Calculated properties

We ran HSE06 + SOC on n-type carriers in Ba3GeO4 (space group Pmn21) and found that its S (900 K, doping 1e+18 cm⁻³) is -766 μV/K, its S (900 K, doping 1e+19 cm⁻³) is -567 μV/K, its S (900 K, doping 1e+20 cm⁻³) is -371 μV/K and its S (900 K, doping 1e+21 cm⁻³) is -185 μV/K. We ran r2SCAN + SOC on n-type carriers in LiBeP (space group P4/nmm) and found that its S (900 K, doping 1e+18 cm⁻³) is -560 μV/K, its S (900 K, doping 1e+19 cm⁻³) is -365 μV/K, its S (900 K, doping 1e+20 cm⁻³) is -201 μV/K and its S (900 K, doping 1e+21 cm⁻³) is -139 μV/K. When free holes in BeSnN2 (space group Pna21) is calculated with HSE06 + SOC, the S (900 K, doping 1e+18 cm⁻³) is 721 μV/K, the S (900 K, doping 1e+19 cm⁻³) is 524 μV/K, the S (900 K, doping 1e+20 cm⁻³) is 332 μV/K and the S (900 K, doping 1e+21 cm⁻³) is 166 μV/K. We ran HSE06 + SOC on free holes in SrCuTeF (space group P4/nmm) and found that its S (900 K, doping 1e+18 cm⁻³) is 636 μV/K, its S (900 K, doping 1e+19 cm⁻³) is 438 μV/K, its S (900 K, doping 1e+20 cm⁻³) is 249 μV/K and its S (900 K, doping 1e+21 cm⁻³) is 109 μV/K. We ran HSE06 + SOC on n-type carriers in Ti2InC MAX phase and found that its S (900 K, doping 1e+18 cm⁻³) is 16 μV/K, its S (900 K, doping 1e+19 cm⁻³) is 16 μV/K, its S (900 K, doping 1e+20 cm⁻³) is 16 μV/K and its S (900 K, doping 1e+21 cm⁻³) is 15 μV/K. We ran HSE06 + SOC on holes in SrTa2O6 (space group C2/m) and found that its S (900 K, doping 1e+18 cm⁻³) is 854 μV/K, its S (900 K, doping 1e+19 cm⁻³) is 656 μV/K, its S (900 K, doping 1e+20 cm⁻³) is 458 μV/K and its S (900 K, doping 1e+21 cm⁻³) is 263 μV/K. When free holes in HoWO4Cl (space group C2/m) is calculated with r2SCAN + SOC, the S (900 K, doping 1e+18 cm⁻³) is 765 μV/K, the S (900 K, doping 1e+19 cm⁻³) is 566 μV/K, the S (900 K, doping 1e+20 cm⁻³) is 367 μV/K and the S (900 K, doping 1e+21 cm⁻³) is 160 μV/K. When free holes in Ba5Au2O8 (space group I4/mmm) is calculated with r2SCAN + SOC, the S (900 K, doping 1e+18 cm⁻³) is 777 μV/K, the S (900 K, doping 1e+19 cm⁻³) is 579 μV/K, the S (900 K, doping 1e+20 cm⁻³) is 381 μV/K and the S (900 K, doping 1e+21 cm⁻³) is 191 μV/K. We ran HSE06 + SOC on free holes in CuIn3P2Te2 (space group P-4m2) and found that its S (900 K, doping 1e+18 cm⁻³) is 374 μV/K, its S (900 K, doping 1e+19 cm⁻³) is 415 μV/K, its S (900 K, doping 1e+20 cm⁻³) is 243 μV/K and its S (900 K, doping 1e+21 cm⁻³) is 108 μV/K. When free holes in Hg3Te2Br2 (space group I213) is calculated with r2SCAN + SOC, the S (900 K, doping 1e+18 cm⁻³) is 823 μV/K, the S (900 K, doping 1e+19 cm⁻³) is 625 μV/K, the S (900 K, doping 1e+20 cm⁻³) is 426 μV/K and the S (900 K, doping 1e+21 cm⁻³) is 228 μV/K. We ran HSE06 + SOC on holes in La3BiO6 (space group R-3) and found that its S (900 K, doping 1e+18 cm⁻³) is 739 μV/K, its S (900 K, doping 1e+19 cm⁻³) is 540 μV/K, its S (900 K, doping 1e+20 cm⁻³) is 341 μV/K and its S (900 K, doping 1e+21 cm⁻³) is 132 μV/K. When n-type carriers in MgNb4O10 (space group P1) is calculated with r2SCAN + SOC (remark: The undoped crystal's own electrons and holes change the coefficient by 10 μV/K or more up to 10¹⁹ per cm³ at 600 K and up to 10²⁰ at 900 K, and the second set's often at heavier doping and lower temperature too. Those values hang on the gap, and on giving electrons and holes the same relaxation time. r2SCAN usually makes a gap too narrow. HSE06 gives these bands a gap of 1.26 eV), the S (900 K, doping 1e+18 cm⁻³) is -190 μV/K, the S (900 K, doping 1e+19 cm⁻³) is -234 μV/K, the S (900 K, doping 1e+20 cm⁻³) is -308 μV/K and the S (900 K, doping 1e+21 cm⁻³) is -147 μV/K. When free holes in CsYCdSe3 (space group Cmcm) is calculated with r2SCAN + SOC, the S (900 K, doping 1e+18 cm⁻³) is 680 μV/K, the S (900 K, doping 1e+19 cm⁻³) is 482 μV/K, the S (900 K, doping 1e+20 cm⁻³) is 288 μV/K and the S (900 K, doping 1e+21 cm⁻³) is 121 μV/K. We ran r2SCAN + SOC on holes in Na2SO4 (space group Cmcm) and found that its S (900 K, doping 1e+18 cm⁻³) is 814 μV/K, its S (900 K, doping 1e+19 cm⁻³) is 616 μV/K, its S (900 K, doping 1e+20 cm⁻³) is 418 μV/K and its S (900 K, doping 1e+21 cm⁻³) is 226 μV/K. When holes in MgZnTe2 (space group P3m1) is calculated with r2SCAN + SOC, the S (900 K, doping 1e+18 cm⁻³) is 646 μV/K, the S (900 K, doping 1e+19 cm⁻³) is 449 μV/K, the S (900 K, doping 1e+20 cm⁻³) is 259 μV/K and the S (900 K, doping 1e+21 cm⁻³) is 99 μV/K. When free holes in AgIn3P2Se2 (space group P-4m2) is calculated with HSE06 + SOC, the S (900 K, doping 1e+18 cm⁻³) is 630 μV/K, the S (900 K, doping 1e+19 cm⁻³) is 508 μV/K, the S (900 K, doping 1e+20 cm⁻³) is 315 μV/K and the S (900 K, doping 1e+21 cm⁻³) is 142 μV/K. We ran hybrid DFT (HSE06) on free holes in CsDyS2 (space group R-3m) and found that its S (900 K, doping 1e+18 cm⁻³) is 750 μV/K, its S (900 K, doping 1e+19 cm⁻³) is 552 μV/K, its S (900 K, doping 1e+20 cm⁻³) is 356 μV/K and its S (900 K, doping 1e+21 cm⁻³) is 183 μV/K. When n-type carriers in β-HfNCl is calculated with HSE06 + SOC, the S (900 K, doping 1e+18 cm⁻³) is -688 μV/K, the S (900 K, doping 1e+19 cm⁻³) is -489 μV/K, the S (900 K, doping 1e+20 cm⁻³) is -291 μV/K and the S (900 K, doping 1e+21 cm⁻³) is -99 μV/K. We ran r2SCAN + SOC on n-type carriers in MgSnTeO6 (space group P321) and found that its S (900 K, doping 1e+18 cm⁻³) is -499 μV/K, its S (900 K, doping 1e+19 cm⁻³) is -304 μV/K and its S (900 K, doping 1e+20 cm⁻³) is -131 μV/K. We ran HSE06 + SOC on free holes in Bi2(SO4)3 (space group C2/c) and found that its S (900 K, doping 1e+18 cm⁻³) is 807 μV/K, its S (900 K, doping 1e+19 cm⁻³) is 609 μV/K, its S (900 K, doping 1e+20 cm⁻³) is 410 μV/K and its S (900 K, doping 1e+21 cm⁻³) is 210 μV/K. When free holes in Ca4SeS3 (space group P4/mmm) is calculated with HSE06 + SOC, the S (900 K, doping 1e+18 cm⁻³) is 645 μV/K, the S (900 K, doping 1e+19 cm⁻³) is 448 μV/K, the S (900 K, doping 1e+20 cm⁻³) is 257 μV/K and the S (900 K, doping 1e+21 cm⁻³) is 108 μV/K. We ran HSE06 + SOC on free holes in Cu2SnTe3 (space group Imm2) and found that its S (900 K, doping 1e+18 cm⁻³) is -27 μV/K, its S (900 K, doping 1e+19 cm⁻³) is -11 μV/K, its S (900 K, doping 1e+20 cm⁻³) is 106 μV/K and its S (900 K, doping 1e+21 cm⁻³) is 79 μV/K. When n-type carriers in BaPbF6 (space group R-3) is calculated with r2SCAN + SOC, the S (900 K, doping 1e+18 cm⁻³) is -614 μV/K, the S (900 K, doping 1e+19 cm⁻³) is -416 μV/K, the S (900 K, doping 1e+20 cm⁻³) is -226 μV/K and the S (900 K, doping 1e+21 cm⁻³) is -74 μV/K. When free holes in Ba2Cd2As3 (space group C2/m) is calculated with HSE06 + SOC, the S (900 K, doping 1e+18 cm⁻³) is 130 μV/K, the S (900 K, doping 1e+19 cm⁻³) is 358 μV/K, the S (900 K, doping 1e+20 cm⁻³) is 184 μV/K and the S (900 K, doping 1e+21 cm⁻³) is 36 μV/K. We ran HSE06 + SOC on holes in rock-salt ZrC (space group Fm-3m) and found that its S (900 K, doping 1e+18 cm⁻³) is -19 μV/K, its S (900 K, doping 1e+19 cm⁻³) is -19 μV/K, its S (900 K, doping 1e+20 cm⁻³) is -18 μV/K and its S (900 K, doping 1e+21 cm⁻³) is -5 μV/K. When n-type carriers in SiAsS3 (space group C2/m) is calculated with r2SCAN + SOC, the S (900 K, doping 1e+18 cm⁻³) is -758 μV/K, the S (900 K, doping 1e+19 cm⁻³) is -560 μV/K, the S (900 K, doping 1e+20 cm⁻³) is -364 μV/K and the S (900 K, doping 1e+21 cm⁻³) is -188 μV/K. When holes in AgCu2PS4 (space group Pmn21) is calculated with HSE06 + SOC, the S (900 K, doping 1e+18 cm⁻³) is 668 μV/K, the S (900 K, doping 1e+19 cm⁻³) is 471 μV/K, the S (900 K, doping 1e+20 cm⁻³) is 285 μV/K and the S (900 K, doping 1e+21 cm⁻³) is 149 μV/K. We ran HSE06 + SOC on n-type carriers in Cu4Al (space group P213) and found that its S (900 K, doping 1e+18 cm⁻³) is 3 μV/K, its S (900 K, doping 1e+19 cm⁻³) is 3 μV/K, its S (900 K, doping 1e+20 cm⁻³) is 3 μV/K and its S (900 K, doping 1e+21 cm⁻³) is 3 μV/K. We ran HSE06 + SOC on free holes in NaBaScSi2O7 (space group P21/m) and found that its S (900 K, doping 1e+18 cm⁻³) is 803 μV/K, its S (900 K, doping 1e+19 cm⁻³) is 604 μV/K, its S (900 K, doping 1e+20 cm⁻³) is 406 μV/K and its S (900 K, doping 1e+21 cm⁻³) is 211 μV/K. When free holes in Ag3CuS2 (space group I41/a) is calculated with HSE06 + SOC, the S (900 K, doping 1e+18 cm⁻³) is 798 μV/K, the S (900 K, doping 1e+19 cm⁻³) is 599 μV/K, the S (900 K, doping 1e+20 cm⁻³) is 401 μV/K and the S (900 K, doping 1e+21 cm⁻³) is 203 μV/K. We ran r2SCAN + SOC on n-type carriers in Cd4TeSe2S (space group I-42m) and found that its S (900 K, doping 1e+18 cm⁻³) is -361 μV/K, its S (900 K, doping 1e+19 cm⁻³) is -180 μV/K and its S (900 K, doping 1e+20 cm⁻³) is -63 μV/K. We ran r2SCAN + SOC on holes in In3AlSb4 (space group I-42m) (remark: The undoped crystal's own electrons and holes change the coefficient by 10 μV/K or more up to 10¹⁸ per cm³ at 600 K and up to 10¹⁹ at 900 K, and the second set's often at heavier doping and lower temperature too. Those values, of which some even have their sign reversed, hang on the gap, and on giving electrons and holes the same relaxation time. r2SCAN usually makes a gap too narrow. HSE06 gives these bands a gap of 0.64 eV) and found that its S (900 K, doping 1e+18 cm⁻³) is -34 μV/K, its S (900 K, doping 1e+19 cm⁻³) is 344 μV/K, its S (900 K, doping 1e+20 cm⁻³) is 193 μV/K and its S (900 K, doping 1e+21 cm⁻³) is 79 μV/K.